Computed values

We ran PBEsol+DMFT on Cu5O8 (F-43m) and found that its coefficient of the T-linear term in the electronic heat capacity is 63.70 mJ/(mol K²).
When orthorhombic PtSbTa5V (Pmm2) is calculated with PBEsol+DMFT, the coefficient of the T-linear term in the electronic heat capacity is 43.304 mJ/(mol K²).
When tetragonal AlLaMgPd2 (I-4m2) is calculated with PBEsol+DMFT, the coefficient of the T-linear term in the electronic heat capacity is 6.175 mJ/(mol K²).
When ZnNi2In (P4/mmm) is calculated with PBEsol+DMFT, the coefficient of the T-linear term in the electronic heat capacity is 7.812 mJ/(mol K²).
We ran PBEsol+DMFT on cubic perovskite BaNbO3 (Pm-3m) and found that its coefficient of the T-linear term in the electronic heat capacity is 4.435 mJ/(mol K²).
We ran PBEsol+DMFT on orthorhombic MoSe2 (Pnnm) and found that its coefficient of the T-linear term in the electronic heat capacity is 3.801 mJ/(mol K²).
We ran PBEsol+DMFT on Ta2Rh2In (I4/mmm) and found that its coefficient of the T-linear term in the electronic heat capacity is 9.845 mJ/(mol K²).
When rhombohedral FeHf2Mn3 (R-3m) (uniaxial strain ε = +1% along [0001]) is calculated with PBEsol+DMFT, the coefficient of the T-linear term in the electronic heat capacity is 47.634 mJ/(mol K²).
We ran PBEsol+DMFT on tetragonal RhV (P4/mmm) (+3.38% [110]/[001] shear strain) and found that its coefficient of the T-linear term in the electronic heat capacity is 7.218 mJ/(mol K²).
When trigonal Cu2Ni7 (P-31m) (at 4 GPa) is calculated with PBEsol+DMFT, the coefficient of the T-linear term in the electronic heat capacity is 120.69 mJ/(mol K²).
When tetragonal CaCuO2 (P4/mmm) is calculated with PBEsol+DMFT, the coefficient of the T-linear term in the electronic heat capacity is 3.864 mJ/(mol K²).
When the (001) surface of Co4Ni (C2/m) (10.5 Å film) is calculated with PBEsol+DMFT, the coefficient of the T-linear term in the electronic heat capacity is 83.45 mJ/(mol K²).
We ran PBEsol+DMFT on tetragonal Co3Rh2 (I4/mmm) and found that its coefficient of the T-linear term in the electronic heat capacity is 62.30 mJ/(mol K²).
We ran PBEsol+DMFT on monoclinic Ni6PdPt (Cm) and found that its coefficient of the T-linear term in the electronic heat capacity is 112.80 mJ/(mol K²).
When D022 Al3Nb is calculated with PBEsol+DMFT, the coefficient of the T-linear term in the electronic heat capacity is 1.648 mJ/(mol K²).
When hexagonal Co5Si (P-62m) is calculated with PBEsol+DMFT, the coefficient of the T-linear term in the electronic heat capacity is 45.606 mJ/(mol K²).
When monoclinic CuNb2Se6 (C2/m) is calculated with PBEsol+DMFT, the coefficient of the T-linear term in the electronic heat capacity is 10.035 mJ/(mol K²).
When a (110) film of Mg2TiZr (approximately 8 Å thick, with Zn on the outermost Mg sites) is calculated with PBEsol+DMFT, the coefficient of the T-linear term in the electronic heat capacity is 7.860 mJ/(mol K²).
When orthorhombic Mo4NbW (Cmmm) is calculated with PBEsol+DMFT, the coefficient of the T-linear term in the electronic heat capacity is 7.824 mJ/(mol K²).
When LaCoSi (I41md) is calculated with PBEsol+DMFT, the coefficient of the T-linear term in the electronic heat capacity is 6.591 mJ/(mol K²).
We ran PBEsol+DMFT on orthorhombic AgHfPdRh (Pmmm) and found that its coefficient of the T-linear term in the electronic heat capacity is 1.220 mJ/(mol K²).
When Zr3RuO (Cmcm) is calculated with PBEsol+DMFT, the coefficient of the T-linear term in the electronic heat capacity is 6.110 mJ/(mol K²).
We ran PBEsol+DMFT on tetragonal HfMn2Nb (P4/mmm) and found that its coefficient of the T-linear term in the electronic heat capacity is 12.604 mJ/(mol K²).
When rhombohedral Ag4Co3IrTe8 (R-3m) is calculated with PBEsol+DMFT, the coefficient of the T-linear term in the electronic heat capacity is 16.29 mJ/(mol K²).